Formula & Symmetry & Theory & Result \\
\hline
zirconium tin selenide (ZrSnSe4) & C2/m & r2SCAN+rVV10 & volume of the unit cell (Z = 2) 314.7 Å³ \\
scandium tin telluride (Sc2SnTe5) & Cm & r2SCAN+rVV10 & volume of the unit cell 4915 Å³; number of atoms in the cell 160 \\